Simulation summary

Formula; Symmetry; Theory; Unit cell volume (Z = 4) [Å³]
bismuth disulfide; Pa-3; PBE+D3(BJ); 299.3